Calculated properties

We ran PET-OMat-S (machine-learned potential) on Sc$_{6}$AlGaN$_{2}$ [Fm-3m, no. 225] and found that its cell volume is 684.0 Å³, its number of formula units Z is 4 and its volume per atom is 17.10 Å³.